First-principles data

With r2SCAN+rVV10, we obtain for La$_8$As$_4$PS$_3$ in R-3m, no. 166 (remark: metallic, and in good metals electrons carry most of the heat) an electronic part of the thermal conductivity (WF law, r2SCAN, 300 K) of 34 W m-1 K-1, a bulk modulus divided by modulus of rigidity of 1.70, a longitudinal sound velocity of 4.90 km/s, a shear wave velocity of 2.81 km/s, a mean acoustic wave velocity of 3.12 km/s, a Debye temperature (Θ$_D$) of 308 K and a κ$_{min}$ of 0.64 W m-1 K-1.